PET-MAD-S 1.6 (machine-learned potential) gives Mg3ZnTe4 (P63mc) a mixing energy relative to MgTe and ZnTe in the P63mc structure of 8.467 meV atom⁻¹.